Computed values

cubic Sr$_{2}$RuBiO$_{6}$ (space group Fm$\bar{3}$m); MVS; net spin moment: 0.30 μB/atom